When PdPb₂Cl₆ (P2₁/c) (at 300 K) is calculated with r2SCAN+rVV10, the lattice thermal conductivity within one 100 nm grain (a) is 0.58 W/(m K), the lattice thermal conductivity within one 100 nm grain (b) is 0.51 W/(m K) and the lattice thermal conductivity within one 100 nm grain (c) is 0.53 W/(m K). We ran r2SCAN+U on VCdO₃ (Pnma) (at 300 K) and found that its lattice thermal conductivity within one 100 nm grain (a) is 1.7 W/(m K), its lattice thermal conductivity within one 100 nm grain (b) is 4.0 W/(m K) and its lattice thermal conductivity within one 100 nm grain (c) is 1.9 W/(m K).